Computed values

[DFT-r2SCAN] CrLaO4Cl [C2/m]: E_hull = 0.0 meV/atom, E_coh per atom = 5.44 eV per atom, theoretical density = 3.79 g cm⁻³
[DFT-r2SCAN] Ni16Mn6As7 [Fm-3m]: stiffness coefficient c11 = 269 GPa, stiffness coefficient c12 = 124 GPa, stiffness coefficient c44 = 76.6 GPa